When Ga2TeSeS (Cc) is calculated with r2SCAN+rVV10, the enthalpy of formation is -0.59 eV/atom.

When YPaSb2 (No. 129) is calculated with r2SCAN, the enthalpy of formation is -1.00 eV/atom.